monoclinic NiPd2Cu6 [C2/m]
functional: r²SCAN
energy above the hull (EAH): 45 meV atom⁻¹
atomization energy per atom: 4.07 eV per atom
DOS at the Fermi level: 0.36 per eV per atom
bare linear specific-heat coefficient γb: 7.56 mJ/(mol K²)
density ρ: 9.90 g cm⁻³